Calculated properties

With GGA-PBEsol, we obtain for antifluorite magnesium plumbide a cell volume V (Z = 4) of 318.3 Å³.

Calculations on AlGaBr6 (space group Fm-3m) with LAK yield a unit cell volume of 1057 Å³ and a number of formula units Z of 4.

Calculations on HfZr2N3 (space group Immm) with PET-OMat-S (machine-learned potential) yield a unit cell volume of 143.7 Å³ and a number of atoms in the cell of 12.

With GGA-PBE, we obtain for Mg2Ga5 (space group I4/mmm) a cell volume (28 atoms) of 542.4 Å³ and a volume per atom of 19.37 Å³.